Simulation summary

r2SCAN+rVV10 run on C8H9IO2 in Cmc21 finished: CBM effective mass = 3.50 m₀
r²SCAN run on Ge1 O8 Si2 Ti1 in Pm finished: CBM effective mass = 1.12 m₀
rVV10 run on C6H8Cl2N2Pd in P2/c finished: CBM effective mass = 1.64 m₀
r2SCAN+U run on Fe1 Mn2 O6 Sn1 in P1 finished: CBM effective mass = 3.80 m₀
r2SCAN+rVV10 run on As2 F8 Zn1 in C2/c finished: CBM effective mass = 1.20 m₀
r2SCAN+rVV10 run on C15H11CrNO3 in P-1 finished: CBM effective mass = 11.00 m₀
r2SCAN+rVV10 run on Cs3La2YSe6 in C2/m finished: CBM effective mass = 0.55 m₀
r2SCAN+rVV10 run on Br2 I2 In2 Sn1 in C2/m finished: CBM effective mass = 0.55 m₀
r2SCAN+U run on Mg3 Mn1 O4 in I4/mmm finished: CBM effective mass = 0.36 m₀
r²SCAN run on CoFeAlSe4 in P4122 finished: CBM effective mass = 2.30 m₀
r2SCAN+rVV10 run on Ba1 S1 Se2 in P-421m finished: CBM effective mass = 0.54 m₀
HSE06 run on ordered Ba2GeSe0.5S3.5 in P1 (remark: doubtful) finished: CBM effective mass = 0.56 m₀